Computed values

Compound, Space group, Functional, Result
Ca2NiTa2O8, C2/c, r²SCAN+U, spin splitting between the valence band edges 0.25 eV; conduction band edge splitting ΔEc between spin channels 0.57 eV
Y₆SiSe₅, "C2/m, no. 12", r²SCAN, absorption cross section per unit volume of a small sphere in water from 400 to 700 nm 19 μm²/μm³; absorption cross section per unit volume of a small sphere in water from 700 to 1350 nm 24 μm²/μm³